Computed values

We ran r²SCAN on SiBCP in R3m and found that its ρ_calc is 3.02 g/cm^3 and its cohesive energy (E_coh) is 5.74 eV per atom.
We ran r²SCAN on orthorhombic CaCo2Ni3 in No. 65 and found that its ρ_calc is 6.76 g/cm^3, its energy relative to competing phases is 66 meV/atom, its cohesive energy (E_coh) is 4.26 eV per atom and its density of states at the Fermi energy is 0.74 per eV per atom.
Experiment gives SrHfO3 (orthorhombic perovskite, Pnma) a density of 7.6 g/cm³. When SrHfO3 in R-3 is calculated with r²SCAN, the ρ_calc is 7.051 g/cm^3, the mean nearest-neighbour distance is 2.131 Å, the a is 5.648 Å, the c-axis lattice parameter is 16.07 Å and the average Sr-site bond length (6 nearest neighbors) is 2.533 Å.
When tetragonal HeCa3Al2O6 in No. 139 is calculated with r²SCAN, the ρ_calc is 3.54 g/cm^3, the energy relative to competing phases is 119 meV/atom and the cohesive energy (E_coh) is 5.44 eV per atom.